Computed values

## AuCoBa$_2$N in P4/mmm, #123
PBEsol results
cell volume per atom: 22.4 Å3/atom

## PtRu$_5$ in P$\bar{6}$2m, #189
LDA results
cell volume per atom: 13.3 Å3/atom

## Ba3Se2S in Immm, at 600 K
r²SCAN+rVV10 results
upper cut-off frequency enclosing 50% of the integrated spectral thermal conductivity κ(ω): 44 cm⁻¹
upper cut-off frequency enclosing 90% of the integrated spectral thermal conductivity κ(ω): 88 cm⁻¹

## MoVO$_3$ in R3c, #161
r²SCAN results
maximum local magnetic moment: 1.53 μ_B
magnetic polarization J: 0.00 T

## GdNaSe$_2$ in R$\bar{3}$m, #166, at 300 K
r²SCAN+rVV10 results
κ-weighted median phonon group velocity for transport along the least conductive direction: 1.0 km/s
median τ of heat-carrying phonons along the direction of lowest κ: 12 ps

## PbO in Cmce, #64
r²SCAN+rVV10 results
E above hull: 35 meV per atom
cohesive energy per atom: 4.21 eV per atom
theoretical density: 9.91 g/cm³
formation energy with SOC: -1.116 eV per atom
measured: PbO (phase not stated): cohesive energy = 661.5 kJ/mol (standard enthalpy of atomisation at 298 K), density = 9.3 g/cm³, formation enthalpy = -217.32 kJ/mol (298.15 K)

## Ni$_3$Zr$_2$Hf in P4/mmm, #123
HSEsol results
calculated E$_{gap}$: 0.00 eV

## TiNi4Zn5 in P4/mmm
r²SCAN results
average QTAIM charge of Ti: 0.97 e
average QTAIM charge of Ni: -0.25 e
average QTAIM charge of Zn: 0.00 e

## NbP(001) on a LiZnN(110) substrate
r²SCAN+rVV10 with HSE06 band edges results
remark: this method failed a lab check: a barrier's change between two metals on one substrate
electron injection barrier: 0.09 eV
hole injection barrier: 1.80 eV

## Mn5Si3-type Y$_5$Si$_3$, gadolinium dopant on an yttrium site ($\mathrm{Gd_{Y}}$) (15-fold site), 1 in 20
r²SCAN results
density of states N(E) averaged over approximately E$_F$ ± 0.4 eV: 0.555 states/eV per atom
electron spin polarization in an energy window around E$_F$: 2.70 %
net spin magnetization integrated over the cell: 7.953 μ_B
highest spin moment of any atom: 7.299 μ_B

## Zr2Pd2AlSb in I-42d, electrons
HSE06 + SOC results
maximum PF/τ at 300 K: 13 ×10¹⁰ W/(m K² s)
maximum PF/τ at 600 K: 32 ×10¹⁰ W/(m K² s)
maximum PF/τ at 900 K: 53 ×10¹⁰ W/(m K² s)

## Na2PtS2 in Cmc21, electrons
HSE06 + SOC results
thermoelectric power (TEP) at 600 K with doping of 1e+18 per cubic centimetre: -669 uV/K
thermoelectric power (TEP) at 600 K with doping of 1e+19 per cubic centimetre: -471 uV/K
thermoelectric power (TEP) at 600 K with doping of 1e+20 per cubic centimetre: -276 uV/K
thermoelectric power (TEP) at 600 K with doping of 1e+21 per cubic centimetre: -112 uV/K

## Cu3N in Pm-3m
r²SCAN + SOC results
remark: The undoped crystal's own electrons and holes change the coefficient by 10 μV/K or more up to 10¹⁸ per cm³ at 300 K, up to 10²⁰ at 600 K and up to 10²⁰ at 900 K, and the second set's often at heavier doping and lower temperature too. Those values, of which some even have their sign reversed, hang on the gap, and on giving electrons and holes the same relaxation time. r2SCAN usually makes a gap too narrow. HSE06 gives these bands a gap of 0.76 eV
intrinsic Seebeck coefficient at 300 K with DOS scattering: -81 uV/K
intrinsic Seebeck coefficient at 600 K with DOS scattering: -202 uV/K
intrinsic Seebeck coefficient at 900 K with DOS scattering: -185 uV/K

## YCuC in P42/mmc
r²SCAN results
stiffness matrix element C33: 205.2 GPa
stiffness matrix element C44: 41.24 GPa
Poisson's ratio (Hill): 0.306
longitudinal wave velocity of the polycrystalline aggregate: 5.884 km/s
shear sound speed (polycrystalline): 3.108 km/s
θ$_D$ from elastic constants: 412.3 K

## GdIBr in Pm, #6
r²SCAN+rVV10 results
cell volume per atom: 34.1 Å3/atom

## Ni5P2 in P63cm
r²SCAN results
Fermi-level density of states: 0.38 per eV per atom

## Sn$_3$Co$_2$Mn in Cmmm, #65
r²SCAN results
formation energy per atom: -0.01 eV per atom

## K$_2$ZnN$_4$H$_8$ in P$\bar{1}$, #2
r²SCAN results
remark: without LO-TO splitting
highest optical phonon frequency at Γ: 3476 cm⁻¹

## BeHgZn3Te5 in Imm2, (100) surface, 8.5 Å film
HSE06 results
calculated minimum vertical band gap: 2.027 eV

## SnGa$_6$Ag$_8$ in R$\bar{3}$, #148, 119Sn Mössbauer spectrum
r²SCAN results
δ(Sn) relative to CaSnO$_3$ or SnO$_2$: 2.96 mm/s
electric quadrupole splitting at the tin nucleus: 0.98 mm/s
zz component of the Sn electric-field-gradient tensor in its principal axis system: -11.9 ×10²¹ V/m²
EFG asymmetry parameter η at the Sn site: 0.00

## interface between ReSi and SiGe(100)
r²SCAN with HSE06 band edges results
electron injection barrier: 0.96 eV
hole injection barrier: 0.08 eV

## InAuTm in P$\bar{6}$2m, #189
r²SCAN results
Fermi-level density of states: 0.31 per eV per atom

## SnOF2 in Pca21
r²SCAN+rVV10 results
d$_{NN}$(Sn–F): 1.89 Å
d$_{NN}$(Sn–O): 2.07 Å

## TlAsI$_4$ in C2/c, #15
r²SCAN+rVV10 results
calculated E$_{gap}$: 1.97 eV

## ordered Hg$_{0.25}$Zn$_{0.75}$S$_{0.75}$Te$_{0.25}$ in R3m, #160, +0.8% uniaxial strain along [1-100]
Stillinger-Weber (force field) results
lowest zone-center optical phonon frequency (negative if imaginary): 41.15 cm⁻¹

## ordered Mg$_{0.5}$Cd$_{0.5}$Ag in Fm$\bar{3}$m, #225
linear response in r²SCAN results
electron-phonon mass enhancement parameter λ at the r2SCAN level, after any spin-orbit coupling correction: 0.29

## InGeTe$_3$ in P$\bar{3}$1m, #162, (10$\bar{1}$2) slab
r²SCAN+rVV10 results
γ$_{surf}$: 0.28 J m⁻²

## Ca2MgWO6 in P21/c, O vacancy, site 4e at 0.26 0.72 0.45
r²SCAN with HSE06 band edges results
remark: further charges may be stable
transition level ε(2+/+) measured from the VBM: 3.65 eV
transition level ε(2+/+) measured down from the CBM: 1.20 eV
transition level ε(+/0) measured from the VBM: 4.24 eV
donor ionization energy (+/0): 0.61 eV

## Pd$_6$ZrSc in P4/mmm, #123
r²SCAN results
11 component of the elastic stiffness tensor in Voigt notation: 255 GPa
12 component of the elastic stiffness tensor in Voigt notation: 136 GPa
13 component of the elastic stiffness tensor in Voigt notation: 131 GPa
33 component of the elastic stiffness tensor in Voigt notation: 253 GPa
44 component of the elastic stiffness tensor in Voigt notation: 99.5 GPa
66 component of the elastic stiffness tensor in Voigt notation: 101 GPa

## Pt$_3$O$_4$ in Pm$\bar{3}$n, #223
r²SCAN results
remark: without LO-TO splitting
highest optical phonon frequency at Γ: 687 cm⁻¹

## Sc$_3$Y$_5$As$_8$ in R$\bar{3}$m, #166
HSE06 results
calculated E$_{gap}$: 0.00 eV

## Hg2AuAlSe4 in I-42m
r²SCAN+rVV10 results
cell volume per atom: 26.4 Å3/atom